Computed values

DFT-PBEsol run on Fe₃GaSi₂ (P6/mmm), neutral Ga on the Si site (Ga_Si), calculated in a cell of 36 atoms finished: N(E) within ~0.4 eV of EF = 0.597 states/eV per atom, degree of spin polarisation around EF = -51.77 %, total spin magnetic moment of the cell = 24.83 Bohr magnetons, maximum local spin moment = 1.486 Bohr magnetons
r2SCAN+D3(BJ)-ATM run on Y₃PtZn₂ (P4/mmm) finished: formation enthalpy = -0.72 eV/atom
DFT (r2SCAN) run on KNaLiVTe₄ (I4̄) finished: electron effective mass m* = 0.90 m_e
the bands' velocities (r2SCAN, with PBEsol's spin-orbit correction) run on SrZrSb (P4/nmm), spin-orbit: if heavy finished: plasma frequency (r2SCAN, with any SOC correction) = 2.47 eV
DFT (r2SCAN) run on Ti4MoMn5 (P4/mmm) finished: magnetic moment per atom = 0.00 Bohr magnetons per atom
DFT (r2SCAN) run on La₂GaN₃ (C2/c), 300 K finished: κL along a in a single 100 nm grain = 2.0 W/m-K, b-axis lattice thermal conductivity of a single 100 nm grain = 1.9 W/m-K, lattice thermal conductivity κL of an individual 100 nm crystallite along the c axis = 2.2 W/m-K
DFT (r2SCAN) run on Hf₂Mo (C2/m), using the Ti₂Mo cell parameters finished: average nearest-neighbour interatomic distance = 2.648 Å, mean Hf-site bond distance (CN = 14) = 2.958 Å
r2SCAN+rVV10 run on glassy Ge₁₃.₃Zr₁₃.₃Hf₆.₇O₆₆.₇ (remark: a learned potential made the glass; this method failed its lab check; its conductivities tend to be low) finished: Allen-Feldman thermal conductivity at 600 K = 0.955 W/m-K